Simulation summary

We ran r2SCAN on rhombohedral RhGaZn3O6 (R3m, No. 160) (calculated at 300 K) and found that its median heat-carrier speed in the least thermally conductive direction is 2.5 km/s and its median phonon lifetime (heat-carrying modes, minimum-κ direction) is 48 ps.
We ran r2SCAN on orthorhombic GdPS (Pnma, No. 62) (calculated at 300 K) and found that its median heat-carrier speed in the least thermally conductive direction is 1.9 km/s and its median phonon lifetime (heat-carrying modes, minimum-κ direction) is 24 ps.
We ran r2SCAN+rVV10 on hexagonal MoW3Te6Se2 (P-6m2, No. 187) (calculated at 300 K) and found that its median group speed of heat-carrying modes in the direction of best heat conduction is 1.9 km/s and its median τph (heat carriers, highest-κ direction) is 49 ps.
When monoclinic CsSiP2O7F (P21, No. 4) (calculated at 600 K) is calculated with r2SCAN, the median heat-carrier speed in the least thermally conductive direction is 1.6 km/s and the median phonon lifetime (heat-carrying modes, minimum-κ direction) is 4.9 ps.
When La4N2S3 (Pnnm) (at 300 K) is calculated with r2SCAN, the median group speed of heat-carrying modes in the direction of best heat conduction is 2.0 km/s and the median τph (heat carriers, highest-κ direction) is 9.1 ps.
We ran r2SCAN+rVV10 on monoclinic InSe (indium monoselenide) (C2/m, No. 12) (calculated at 600 K) and found that its median group speed of heat-carrying modes in the direction of best heat conduction is 1.5 km/s and its median τph (heat carriers, highest-κ direction) is 10 ps.
We ran r2SCAN+rVV10 on trigonal Mg2GeI6 (P-31m, No. 162) (calculated at 300 K) and found that its median group speed of heat-carrying modes in the direction of best heat conduction is 1.4 km/s and its median τph (heat carriers, highest-κ direction) is 9.9 ps.
When monoclinic InBiS (C2/m, No. 12) (calculated at 300 K) is calculated with r2SCAN+rVV10, the median group speed of heat-carrying modes in the direction of best heat conduction is 1.1 km/s and the median τph (heat carriers, highest-κ direction) is 27 ps.